Simulation summary

1. NbCu₂O₃ [#1]: r2SCAN volume of the conventional unit cell (72 atoms) 951.1 Å³, volume per atom 13.21 Å³
2. Mn₂Li₃O₅ [#2]: r²SCAN+U volume of the conventional unit cell (Z = 2) 171.6 Å³, volume per atom 8.580 Å³
3. CoAgO₂ [#194]: r²SCAN+U+rVV10 volume of the conventional unit cell (16 atoms) 172.6 Å³
4. PbSe [P3m1]: rVV10 volume of the conventional unit cell 63.83 Å³, number of atoms in the cell 2
5. Ti₄ZrHfN₆ [#12]: r2SCAN volume of the conventional unit cell 247.0 Å³, number of atoms in the cell 24, volume per atom 10.29 Å³
6. WGe2 [P6222]: SevenNet-0 (machine-learned potential) volume of the conventional unit cell (9 atoms) 138.4 Å³
7. TiFe2Si3 [Cmmm]: r2SCAN volume of the conventional unit cell (12 atoms) 166.3 Å³
8. GaAl₃S₄F₄ [#156]: rVV10 volume of the conventional unit cell 232.2 Å³, number of atoms in the cell 12
9. Bi₂LaO₄Cl [#123]: r2SCAN volume of the conventional unit cell (Z = 1) 143.1 Å³
10. SnGa₂LiSb [#160]: r²SCAN+rVV10 volume of the conventional unit cell (hexagonal axes) 361.4 Å³, number of atoms in the cell 15
11. tiemannite (HgSe): MACE-MPA-0 (a learned potential that was trained on PBE), at its own relaxed structure and not DFT's volume of the conventional unit cell (Z = 4) 248.8 Å³, volume per atom 31.10 Å³
12. CdLiNaTe₂ [#156]: r²SCAN+rVV10 volume of the conventional unit cell 140.3 Å³, number of formula units Z 1